Computed values

Calculations on Ba2FeSbS5 (Pnma) with r2SCAN+rVV10 yield a magnetization M of 0.00 μ_B/atom.
Calculations on CeNiC₂ (Amm2, no. 38) with revPBE+D3 (remark: in its own antiferromagnetic order) yield a magnetization M of 0.00 μ_B/atom.
Calculations on ScZr2Ni (P4mm) with r2SCAN yield a magnetization M of 0.00 μ_B/atom.
With r2SCAN+U, we obtain for K₂Mn(SO₄)F₃ (Pbcn, no. 60) a magnetization M of 0.00 μ_B/atom.
With MGGAC, we obtain for RuNi2Cu5 (C2/m) a magnetization M of 0.36 μ_B/atom.
Calculations on HfTaVO₆ (P4₂nm, no. 102) with r2SCAN+U yield a magnetization M of 0.00 μ_B/atom.
Calculations on TiMn2GaC2 (P63/mmc) with PBEsol yield a magnetization M of 0.00 μ_B/atom.
Calculations on Ce₂PaO₆ (Immm, no. 71) with r2SCAN yield a magnetization M of 0.11 μ_B/atom.
Calculations on NbCoNiIn (F-43m) with r2SCAN yield a magnetization M of 0.00 μ_B/atom.
With r2SCAN, we obtain for YCo₂B₂C (I4/mmm, no. 139) a magnetization M of 0.00 μ_B/atom.
With r2SCAN, we obtain for ScIn₂F₇ (Cm, no. 8) a magnetization M of 0.00 μ_B/atom.
With r2SCAN+U, we obtain for KFeMo₂O₈ (P3̄m1, no. 164) a magnetization M of 0.00 μ_B/atom.
Calculations on MoCo₂ (Immm, no. 71) (+3% isotropic strain within the (001) plane) with r2SCAN yield a magnetization M of 0.86 μ_B/atom.
With r2SCAN+U, we obtain for Ba₃MnTa₂O₉ (P3̄m1, no. 164) a magnetization M of 0.00 μ_B/atom.
Calculations on SrIr₄Si₃ (P4/mmm, no. 123) with r2SCAN yield a magnetization M of 0.00 μ_B/atom.
Calculations on Mn₃Fe₄Co (P2/m, no. 10) (15 GPa) with PBEsol yield a magnetization M of 1.52 μ_B/atom.